Simulation summary

Bi5Sr8I [I-4], (110)-oriented surface; DD-RSH-CAM, as a correction to r2SCAN+rVV10; surface ionization energy (IE) calculated with the DD-RSH-CAM hybrid functional: 3.71 eV; E_vac − E_CBM (DD-RSH-CAM): 2.42 eV
A15 CoV3; r²SCAN; density ρ: 7.15 g/cm³; formation energy ΔEcp relative to the most competing phases: -52 meV/atom; cohesive energy (E_coh): 4.85 eV/atom; total DOS at the Fermi energy: 0.50 per eV per atom
Ti3MoC4 [R-3m]; r2SCAN+SOC; heat of formation: -0.8 eV/atom
Ir3YB [Pc], (011)-oriented surface; r²SCAN; Ead (intact N2, r2SCAN): -1.40 eV
RuSr2O5 [Pnma], Sr vacancy migration, ion charge: 2, path: the easiest; HSE06 on a learned potential's paths; migration energy: 0.85 eV
AlBAs2 [R3m]; r2SCAN+rVV10; calculated band-gap energy: 0.8 eV
LiPtH [P4/mmm]; HSE; electronic DOS in a window of about ±0.2 eV centered on the Fermi energy: 0.124 states/eV per atom; G_VRH: 54.39 GPa; Young's modulus E in the Hill approximation: 140.1 GPa; elastic stiffness constant C11: 361.4 GPa; elastic stiffness constant C12: 94.31 GPa; elastic stiffness constant C13: 35.23 GPa
CdSiN2 [Pna21]; r2SCAN+rVV10; density ρ: 5.94 g/cm³; formation energy ΔEcp relative to the most competing phases: -3 meV/atom; cohesive energy (E_coh): 4.73 eV/atom
Ir2ZnBa3O9 [P63/mmc]; HSE; calculated min. direct gap: 1.01 eV
PaBiRb2O6 [Fm-3m]; r²SCAN; splitting of the top two valence bands: 0.00 eV
CoCaTeO6 [C2]; r2SCAN+U; bulk modulus: 118 GPa
PdMgSc [I4mm]; r²SCAN; CIE 1976 lightness: 75; a*: 2; CIELAB b*: 4; chroma (C*ab): 5
InCuMg4 [C2/c], (130)-oriented surface; r²SCAN; surface energy γ: 0.8 J m⁻²
RuY3O6 [R-3], T/K = 600; r²SCAN; frequency ω at which the normalized cumulative κL reaches 50%: 66 cm-1; frequency ω at which the normalized cumulative κL reaches 90%: 183 cm-1
SnAuHo [P63mc]; r²SCAN; Ho 5d PDOS per atom integrated over occupied states: 2.2; holmium 5d band centre (filled states only, Fermi level at zero): -3.23 eV; Au 5d PDOS per atom integrated over occupied states: 9.5; gold 5d band centre (filled states only, Fermi level at zero): -5.77 eV; Sn 5s PDOS per atom integrated over occupied states: 1.4; tin 5s band centre (filled states only, Fermi level at zero): -8.41 eV
InCo2Zr2 [P4/mbm]; r²SCAN; calculated band-gap energy: 0.0 eV
Ta3NbAs4Se4 [C2]; HSE; electronic DOS in a window of about ±0.4 eV centered on the Fermi energy: 0.333 states/eV per atom
Sn6RhBa2 [P-3m1]; r²SCAN; ρλ along the worst axis: 28.1 ×10⁻¹⁶ Ω m²
Ga2CuAsS2 [I-4m2], holes in the valence band; r2SCAN + spin-orbit coupling (remark: The undoped crystal's own electrons and holes change the coefficient by 10 μV/K or more up to 10¹⁹ per cm³ at 600 K and up to 10¹⁹ at 900 K, and the second set's often at heavier doping and lower temperature too. Those values, of which some even have their sign reversed, hang on the gap, and on giving electrons and holes the same relaxation time. r2SCAN usually makes a gap too narrow. HSE06 gives these bands a gap of 1.14 eV); (PF/τ)_max (300 K): 13 ×10¹⁰ W/(m K² s); (PF/τ)_max (600 K): 36 ×10¹⁰ W/(m K² s); (PF/τ)_max (900 K): 56 ×10¹⁰ W/(m K² s)
Bi(0001) on a SrO(001) substrate; r2SCAN+rVV10 (remark: this method failed a lab check: a work of adhesion's change between two substrates); ideal work of separation (W_sep): 0.390 J m⁻²; adhesion energy Wad (capped at twice the metal's surface energy): 0.388 J m⁻²
Sc6AtO12 [R-3]; r2SCAN shifted to the HSE06 gap; absorption coefficient at 589 nm from direct transitions: 0.00 per μm
ZnNi2Th [R-3m]; r²SCAN; small-sphere absorption in water over the 400–700 nm range: 17 μm²/μm³; small-sphere absorption in water over the 700–1350 nm range: 4.6 μm²/μm³
MoV2TiSe6 [R3]; r²SCAN (remark: doubtful); electronic DOS in a window of about ±0.2 eV centered on the Fermi energy: 0.510 states/eV per atom; spin polarisation of the electronic states near the Fermi level: 67.43 %; largest local spin magnetic moment μ_spin: 2.119 Bohr magnetons
Ni2Y7Se2 [Imm2]; r²SCAN; mean Ni spin moment together with the spin it induces in its surroundings: 0.05 Bohr magnetons
Ti2BeO4 [P21/c]; r2SCAN+U; G: 87 GPa; Young's modulus: 228 GPa
BiMnSe2 [R-3m]; r2SCAN + spin-orbit coupling; m_orb(Mn) for M ∥ c: 0.022 Bohr magnetons; orbital moment per Mn atom (M ∥ a): 0.023 Bohr magnetons
orthorhombic Mo2C; r²SCAN; closest Mo–C contact distance: 2.09 angstrom
BaIr2Si2 [I4/mmm], no spin; r²SCAN; density ρ: 9.56 g/cm³; cohesive energy (E_coh): 5.75 eV/atom; total DOS at the Fermi energy: 0.354 per eV per atom
SrBa2Si6O12N2 [P-3]; r²SCAN; average volume of barium atoms by Bader partitioning: 24.4 Å³; average volume of strontium atoms by Bader partitioning: 18.3 Å³; average volume of silicon atoms by Bader partitioning: 2.9 Å³; average volume of oxygen atoms by Bader partitioning: 16.4 Å³; average volume of nitrogen atoms by Bader partitioning: 15.1 Å³
Sn2SeSC2N2F2 [Pmn21]; B3LYP; calculated band-gap energy: 3.8 eV
InNiLa2O6 [P21/c]; r2SCAN+U; mean atomic volume: 13 A^3/atom
L12 Pt3Ti [Pm-3m], Pb at the Pt position (Pb_Pt), 1 of 24 replaced; PET-MAD-S 1.6 (machine-learned potential); substitution energy E_sub: 2.6 eV